r2SCAN gives FeCo5 (space group Cmmm) an energy above hull of 59 meV/atom, a cohesive energy of 4.73 eV/atom, a states at Fermi level of 0.57 per eV per atom, an unenhanced Sommerfeld coefficient of 8.10 mJ/(mol K²) and a density of 8.83 g/cm³.
r2SCAN gives Pd3Au2Bi (space group Cmmm) an energy above hull of 34 meV/atom, a cohesive energy of 3.72 eV/atom, a states at Fermi level of 0.40 per eV per atom, an unenhanced Sommerfeld coefficient of 5.70 mJ/(mol K²), a density of 14.58 g/cm³ and a formation energy with spin-orbit coupling of -0.116 eV/atom.
r2SCAN predicts that Zr5CN4 (space group R-3m) has an energy above hull of 16 meV/atom, a cohesive energy of 7.29 eV/atom, a states at Fermi level of 0.29 per eV per atom, an unenhanced Sommerfeld coefficient of 6.9 mJ/(mol K²) and a density of 7.09 g/cm³.
r2SCAN predicts that SrAuZn2Al (space group I4mm) has an energy above hull of 64 meV/atom, a cohesive energy of 2.77 eV/atom, a states at Fermi level of 0.47 per eV per atom, an unenhanced Sommerfeld coefficient of 5.55 mJ/(mol K²), a density of 6.98 g/cm³ and a formation energy with spin-orbit coupling of -0.432 eV/atom.
r2SCAN predicts that MgSi23 (space group Pm-3n) has an energy above hull of 128 meV/atom, a cohesive energy of 4.43 eV/atom, a states at Fermi level of 0.06 per eV per atom, an unenhanced Sommerfeld coefficient of 3.1 mJ/(mol K²) and a density of 2.10 g/cm³.
r2SCAN gives TlIrOsO6 (space group Imma) an energy above hull of 62 meV/atom, a cohesive energy of 4.78 eV/atom, a states at Fermi level of 0.50 per eV per atom, an unenhanced Sommerfeld coefficient of 10.62 mJ/(mol K²), a density of 8.91 g/cm³ and a formation energy with spin-orbit coupling of -0.957 eV/atom.
r2SCAN gives RuRh2Pt3 (space group P2_1/m) an energy above hull of 29 meV/atom, a cohesive energy of 5.71 eV/atom, a states at Fermi level of 1.26 per eV per atom, an unenhanced Sommerfeld coefficient of 17.88 mJ/(mol K²), a density of 17.06 g/cm³ and a formation energy with spin-orbit coupling of -0.010 eV/atom.
r2SCAN+rVV10 gives SrCaAu2Bi2 (space group P-3m1) an energy above hull of 36 meV/atom, a cohesive energy of 3.59 eV/atom, a states at Fermi level of 0.06 per eV per atom, an unenhanced Sommerfeld coefficient of 0.90 mJ/(mol K²), a density of 9.35 g/cm³ and a formation energy with spin-orbit coupling of -0.755 eV/atom.
r2SCAN predicts that LaMgPd2In4 (space group Amm2) has an energy above hull of 42 meV/atom, a cohesive energy of 3.54 eV/atom, a states at Fermi level of 0.40 per eV per atom, an unenhanced Sommerfeld coefficient of 7.52 mJ/(mol K²) and a density of 7.74 g/cm³.
r2SCAN predicts that Zr4Ta2Ge3C3 (space group C2/c) has an energy above hull of 45 meV/atom, a cohesive energy of 6.90 eV/atom, a states at Fermi level of 0.39 per eV per atom, an unenhanced Sommerfeld coefficient of 11.0 mJ/(mol K²), a density of 8.69 g/cm³ and a formation energy with spin-orbit coupling of -0.809 eV/atom.
r2SCAN gives TaRuPd2 (space group P4/mmm) an energy above hull of 57 meV/atom, a cohesive energy of 5.97 eV/atom, a states at Fermi level of 0.77 per eV per atom, an unenhanced Sommerfeld coefficient of 7.32 mJ/(mol K²), a density of 13.8 g/cm³ and a formation energy with spin-orbit coupling of -0.354 eV/atom.
r2SCAN gives Ag3Zn4Ga (space group P4/mmm) an energy above hull of 65 meV/atom, a cohesive energy of 2.15 eV/atom, a states at Fermi level of 0.31 per eV per atom, an unenhanced Sommerfeld coefficient of 5.76 mJ/(mol K²) and a density of 8.67 g/cm³.
r2SCAN gives CeCu6O8Cl (space group Fm-3m) an energy above hull of 0.0 meV/atom, a cohesive energy of 4.53 eV/atom, a states at Fermi level of 0.09 per eV per atom, an unenhanced Sommerfeld coefficient of 3.4 mJ/(mol K²) and a density of 5.72 g/cm³.
r2SCAN predicts that CaNiZn2 (space group Cmcm) has an energy above hull of 23 meV/atom, a cohesive energy of 2.69 eV/atom, a states at Fermi level of 0.54 per eV per atom, an unenhanced Sommerfeld coefficient of 5.08 mJ/(mol K²) and a density of 5.31 g/cm³.
r2SCAN+rVV10 gives Ba2RhPt3Bi4 (space group P-4m2) an energy above hull of 22 meV/atom, a cohesive energy of 4.51 eV/atom, a states at Fermi level of 0.60 per eV per atom, an unenhanced Sommerfeld coefficient of 14.3 mJ/(mol K²), a density of 11.59 g/cm³ and a formation energy with spin-orbit coupling of -0.555 eV/atom.
r2SCAN gives VFe4Ga3 (space group Fmmm) an energy above hull of 134 meV/atom, a cohesive energy of 4.03 eV/atom, a states at Fermi level of 0.39 per eV per atom, an unenhanced Sommerfeld coefficient of 7.44 mJ/(mol K²) and a density of 8.07 g/cm³.
r2SCAN predicts that TaPd4Pt (space group C2/m) has an energy above hull of 101 meV/atom, a cohesive energy of 5.38 eV/atom, a states at Fermi level of 0.71 per eV per atom, an unenhanced Sommerfeld coefficient of 9.96 mJ/(mol K²), a density of 14.62 g/cm³ and a formation energy with spin-orbit coupling of -0.370 eV/atom.
r2SCAN gives Sc3P2Te (space group P-3m1) an energy above hull of 23 meV/atom, a cohesive energy of 5.15 eV/atom, a states at Fermi level of 0.25 per eV per atom, an unenhanced Sommerfeld coefficient of 3.60 mJ/(mol K²), a density of 4.31 g/cm³ and a formation energy with spin-orbit coupling of -1.631 eV/atom.
r2SCAN+rVV10 gives Rb2TlTeSe (space group P2_1/m) an energy above hull of 21 meV/atom, a cohesive energy of 2.78 eV/atom, a states at Fermi level of 0.12 per eV per atom, an unenhanced Sommerfeld coefficient of 1.45 mJ/(mol K²), a density of 5.05 g/cm³ and a formation energy with spin-orbit coupling of -0.933 eV/atom.
r2SCAN predicts that MgPd6As (space group P4/mmm) has an energy above hull of 111 meV/atom, a cohesive energy of 4.00 eV/atom, a states at Fermi level of 0.66 per eV per atom, an unenhanced Sommerfeld coefficient of 12.40 mJ/(mol K²) and a density of 10.14 g/cm³.
r2SCAN gives NbNiRhIr (space group Pmmm) an energy above hull of 27 meV/atom, a cohesive energy of 6.41 eV/atom, a states at Fermi level of 0.38 per eV per atom, an unenhanced Sommerfeld coefficient of 3.60 mJ/(mol K²), a density of 13.33 g/cm³ and a formation energy with spin-orbit coupling of -0.497 eV/atom.
r2SCAN gives PtGeBi (space group P2_13) an energy above hull of 86 meV/atom, a cohesive energy of 4.19 eV/atom, a states at Fermi level of 0.43 per eV per atom, an unenhanced Sommerfeld coefficient of 3.06 mJ/(mol K²), a density of 12.07 g/cm³ and a formation energy with spin-orbit coupling of -0.209 eV/atom.
r2SCAN gives Y3Ni4Sn2Si2 (space group Immm) an energy above hull of 94 meV/atom, a cohesive energy of 4.95 eV/atom, a states at Fermi level of 0.67 per eV per atom, an unenhanced Sommerfeld coefficient of 17.5 mJ/(mol K²), a density of 6.72 g/cm³ and a formation energy with spin-orbit coupling of -0.690 eV/atom.
r2SCAN predicts that Sr2PtSn3 (space group Fmmm) has an energy above hull of 53 meV/atom, a cohesive energy of 3.93 eV/atom, a states at Fermi level of 0.40 per eV per atom, an unenhanced Sommerfeld coefficient of 5.64 mJ/(mol K²), a density of 6.71 g/cm³ and a formation energy with spin-orbit coupling of -0.740 eV/atom.
r2SCAN predicts that Zr2RuAg (space group P4/mmm) has an energy above hull of 100 meV/atom, a cohesive energy of 5.46 eV/atom, a states at Fermi level of 0.85 per eV per atom, an unenhanced Sommerfeld coefficient of 8.00 mJ/(mol K²) and a density of 8.65 g/cm³.
r2SCAN gives K3SrNp2O9 (space group P-3m1) an energy above hull of 61 meV/atom, a cohesive energy of 5.30 eV/atom, a states at Fermi level of 0.74 per eV per atom, an unenhanced Sommerfeld coefficient of 26.4 mJ/(mol K²), a density of 5.55 g/cm³ and a formation energy with spin-orbit coupling of -2.767 eV/atom.
r2SCAN gives EuGe2-type SrGe2 an energy above hull of 0.0 meV/atom, a cohesive energy of 3.76 eV/atom, a states at Fermi level of 0.09 per eV per atom, an unenhanced Sommerfeld coefficient of 0.66 mJ/(mol K²) and a density of 5.08 g/cm³.
r2SCAN gives Sc3BBi (space group Cmmm) an energy above hull of 78 meV/atom, a cohesive energy of 4.70 eV/atom, a states at Fermi level of 0.47 per eV per atom, an unenhanced Sommerfeld coefficient of 5.50 mJ/(mol K²), a density of 5.62 g/cm³ and a formation energy with spin-orbit coupling of -0.568 eV/atom.
r2SCAN predicts that VFe6Si5 (space group Immm) has an energy above hull of 7 meV/atom, a cohesive energy of 4.97 eV/atom, a states at Fermi level of 0.14 per eV per atom, an unenhanced Sommerfeld coefficient of 4.0 mJ/(mol K²) and a density of 6.97 g/cm³.
r2SCAN+rVV10 gives Ti2AsTe2 (space group R-3m) an energy above hull of 0.0 meV/atom, a cohesive energy of 4.52 eV/atom, a states at Fermi level of 0.45 per eV per atom, an unenhanced Sommerfeld coefficient of 5.35 mJ/(mol K²), a density of 6.14 g/cm³ and a formation energy with spin-orbit coupling of -0.933 eV/atom.
r2SCAN gives CrMnB4 (space group P6/mmm) an energy above hull of 11 meV/atom, a cohesive energy of 5.59 eV/atom, a states at Fermi level of 0.27 per eV per atom, an unenhanced Sommerfeld coefficient of 3.90 mJ/(mol K²) and a density of 5.28 g/cm³.
r2SCAN predicts that Ti10BSb6 (space group P-31m) has an energy above hull of 0.0 meV/atom, a cohesive energy of 4.65 eV/atom, a states at Fermi level of 0.67 per eV per atom, an unenhanced Sommerfeld coefficient of 26.9 mJ/(mol K²), a density of 6.73 g/cm³ and a formation energy with spin-orbit coupling of -0.629 eV/atom.